Calculated properties

crystal & symmetry & theory & result \\
\hline
monoclinic NpNa2K2O4 & C2/m, No. 12 & r2SCAN shifted to the HSE06 gap & RI (long-wavelength limit) 1.74; optical dielectric constant 3.04; refractive index n (λ = 589 nm) 1.81; long-wavelength birefringence 0.095; refractive-index anisotropy at 589 nm 0.128; photon energy hν at the 1 per micron onset of direct absorption 2.38 eV \\
monoclinic SrN3F & P21/m, No. 11 & r2SCAN shifted to the HSE06 gap & RI (long-wavelength limit) 1.78; optical dielectric constant 3.16; refractive index n (λ = 589 nm) 1.81; long-wavelength birefringence 0.693; refractive-index anisotropy at 589 nm 0.756; photon energy hν at the 1 per micron onset of direct absorption 6.03 eV \\
monoclinic RuLa2BaO7 & P21/c, No. 14 & r2SCAN shifted to the HSE06 gap & RI (long-wavelength limit) 2.82; optical dielectric constant 7.95; refractive index n (λ = 589 nm) 2.81; long-wavelength birefringence 0.580; refractive-index anisotropy at 589 nm 0.828; photon energy hν at the 1 per micron onset of direct absorption 1.31 eV \\
C11H13ON4Cl & P1 & r2SCAN+rVV10 shifted to the HSE06 gap & RI (long-wavelength limit) 1.77; optical dielectric constant 3.13; refractive index n (λ = 589 nm) 1.81; long-wavelength birefringence 0.394; refractive-index anisotropy at 589 nm 0.451; constringence 23 \\